{"formula": "In₂Sc₂S", "sg": "R3̄m", "case": "-1.5% strain along [112̄0], no Poisson relaxation", "xc": "r²SCAN", "mean distance to the closest neighbouring atom [Å]": 2.635, "d_min(Sc–first shell) [Å]": 2.518, "longest Sc bond length in the first coordination shell [Å]": 2.527}
{"formula": "SnPtSb₂", "sg": "Immm", "xc": "r2SCAN+rVV10", "ΔHf [eV atom⁻¹]": -0.3}
{"formula": "Ta3Ru2", "sg": "R-3m", "xc": "r²SCAN", "theoretical density [g/cc]": 14.72, "mean distance to the closest neighbouring atom [Å]": 2.672, "a [Å]": 2.980, "unit-cell edge length c [Å]": 32.80, "mean bond length between the Ta site and its 12 nearest neighbours [Å]": 2.903}
{"formula": "CaBi2Te4", "sg": "R-3m", "case": "temperature: 300", "xc": "Boltzmann equation in PET-MAD, on a structure that the potential relaxed and DFT didn't", "isotropic average of the lattice thermal conductivity κl at 300 K from MLP-based BTE calculations [W m-1 K-1]": 1.84, "κph at 300 K along the most thermally conductive direction, from the BTE using a machine learning potential (MLP) [W m-1 K-1]": 2.45, "lowest directional lattice thermal conductivity at 300 K from the Boltzmann transport equation with a machine-learning interatomic potential [W m-1 K-1]": 0.63, "max/min LTC anisotropy at 300 K (MLIP-BTE)": 3.89, "MLIP-BTE average κ_lat at 300 K with no isotope scattering [W m-1 K-1]": 1.86, "average phonon linewidth as a percentage of frequency at 300 K from a BTE calculation with a machine learning potential (MLP) [%]": 1.97}